DFT results

When vacancy-ordered double perovskite Cs2HfBr6 is calculated with r²SCAN+rVV10, the density is 4.92 g cm⁻³, the energy relative to competing phases is -103 meV per atom and the E_coh per atom is 3.83 eV/atom.
When Hf3Rh3BiSb2 (space group P3m1) is calculated with r²SCAN+D4, the density is 11.55 g cm⁻³ and the energy relative to competing phases is 1 meV per atom.
We ran r²SCAN+rVV10 on PbGe7Te8 (space group R3m) and found that its density is 6.42 g cm⁻³ and its E_coh per atom is 3.31 eV/atom.
We ran DFT-PBE on K2NiP2 (space group Cmcm) and found that its density is 2.51 g cm⁻³, its energy relative to competing phases is 206 meV per atom, its E_coh per atom is 2.97 eV/atom and its DOS(EF) is 0.46 per eV per atom.